We ran r2SCAN+D3(BJ) on C2NbTa (R-3m) and found that its unit cell volume (hexagonal axes, 12 atoms) is 132.9 Å³. When Hf3NbO8 (Cmmm) is calculated with GGA-PBEsol, the unit cell volume is 253.3 Å³ and the number of atoms in the cell is 24. When ZrTi2C (C2/m) is calculated with PET-MAD-S 1.6 (machine-learned potential), the volume of the conventional unit cell (Z = 2) is 125.1 Å³. We ran LDA on CsCl-type AlRu and found that its cell volume (2 atoms) is 25.84 Å³. We ran PET-MAD-S 1.6 (machine-learned potential) on AlBNSb (Pmm2) and found that its cell volume V (Z = 1) is 58.50 Å³. We ran GGA-PBEsol on HgZn3S2Te2 (P3m1) and found that its conventional cell volume (8 atoms) is 199.5 Å³ and its volume per atom is 24.94 Å³. We ran r²SCAN on AcRa5 (Cmmm) and found that its cell volume V is 787.1 Å³ and its number of formula units Z is 2. We ran GGA-PBEsol on SiGe (Imm2) and found that its unit cell volume (12 atoms) is 257.3 Å³. We ran r2SCAN+SOC on L12 InPt3 and found that its conventional cell volume is 64.63 Å³ and its number of atoms in the cell is 4. When Cu2F6Fe (P2_1/c) is calculated with r2SCAN+U, the unit-cell volume (18 atoms) is 221.0 Å³. When InAl2P2Sb (I-4m2) is calculated with r²SCAN, the unit cell volume (12 atoms) is 299.8 Å³. We ran LDA on CdMgTe2 (I-42d) and found that its unit cell volume is 518.6 Å³ and its number of formula units Z is 4. When KAuSe (Cmcm) is calculated with r²SCAN, the volume of the conventional unit cell is 360.6 Å³ and the number of atoms in the cell is 12. When C2GaO2ScY2 (P2/m) is calculated with GGA-PBEsol, the unit cell volume is 230.0 Å³, the number of formula units Z is 2 and the volume per atom is 14.37 Å³. When Pt5NiAu4 (P4/mmm) is calculated with GGA-PBEsol, the volume of the conventional unit cell (Z = 1) is 153.2 Å³. We ran GGA-PBEsol on SSeZn2 (Cm) and found that its cell volume V is 332.7 Å³, its number of atoms in the cell is 16 and its volume per atom is 20.79 Å³.